Simulation summary

At the EAM (force field) level, Co3Fe4 (space group R-3m) shows a cell volume (hexagonal axes) of 239.8 Å³ and a number of formula units Z of 3.

At the DFT-LDA level, gallium(III) antimonide (space group R-3m) shows a cell volume V (hexagonal axes) of 334.6 Å³, a number of formula units Z of 6 and a volume per atom of 27.88 Å³.